When the scandium iron germanide Sc2Fe2Ge3 (Cmcm) is calculated with PBEsol (remark: another spin order may be lower), the net magnetisation per formula unit is 3.04 μ_B.